Simulation summary

1. Co3Ge4 (C2/m): r2SCAN meta-GGA magnetic moment per formula unit 0.00 μB
2. cubic VMo2Cr (F-43m): r2SCAN meta-GGA net moment 0.53 μB/formula unit
3. tetragonal Fe2Pd (P4/nmm): r2SCAN meta-GGA (remark: the magnetic order is undecided) magnetic moment 0.00 μB/formula unit
4. tetragonal LaRuSi (P4/nmm): r2SCAN meta-GGA magnetic moment 0.00 μB per formula unit
5. hexagonal Ba3SrNb2O9 (P63/m): HSE06 hybrid DFT total magnetic moment per formula unit 0.00 μB
6. columbite-type magnesium metavanadate (Pbcn): SCAN total spin moment 0.00 μB per formula unit
7. orthorhombic Mn7Rh3 (Amm2): r2SCAN meta-GGA total spin moment 4.18 μB/formula unit
8. ScNiP (Pnma): r2SCAN meta-GGA magnetic moment per formula unit 0.00 μB
9. hexagonal Mn3Ge (P63/mmc): HSE06 hybrid DFT total magnetic moment per formula unit 9.88 μB
10. LiYP4O12 (C2/c): r2SCAN+rVV10 total spin moment per formula unit 0.00 μB
11. trigonal SnV2S5Te (P3m1): rMS-RPBEl (remark: another spin order may be lower) total spin moment per formula unit 2.00 μB
12. rhombohedral ScIn2GaO6 (R3): r2SCAN meta-GGA net magnetic moment per formula unit 0.00 μB
13. hexagonal Rh5As2 (P63cm): r2SCAN+rVV10 net magnetic moment per formula unit 0.00 μB
14. monoclinic Na5RuO4 (C2/m): r2SCAN meta-GGA (remark: other calculations of this phase find no net moment) net magnetic moment per formula unit 3.0 μB
15. orthorhombic KSi3As3 (Pbam): r2SCAN meta-GGA magnetic moment 0.00 μB/formula unit
16. trigonal TiVPb2S8 (P-3m1): HSE06+D3(BJ) (remark: another spin order may be lower) net magnetic moment 1.00 μB/formula unit
17. rhombohedral Cu2GeSiO6 (R3): DFT (PBEsol) (remark: another spin order may be lower) magnetic moment per formula unit 2.0 μB
18. tetragonal NaMnScF6 (P42nm): r2SCAN+U total magnetic moment per formula unit 5.00 μB
19. La4ZnAl (C2/m): r2SCAN meta-GGA net magnetic moment 2.24 μB per formula unit
20. monoclinic NaV2Cl6 (C2/m): r2SCAN+U total spin moment per formula unit 5.00 μB
21. orthorhombic Mg4HfN4 (Pbam): r2SCAN meta-GGA magnetic moment 0.00 μB/formula unit
22. orthorhombic OsRhAs2 (Pmn21): DFT (PBEsol) net moment 0.00 μB/formula unit
23. monoclinic Ca2CoOsO6 (P21/c): r2SCAN meta-GGA net moment 3.0 μB per formula unit
24. Na2FeS2O6 (C2/m): PBE+U total spin moment per formula unit 0.00 μB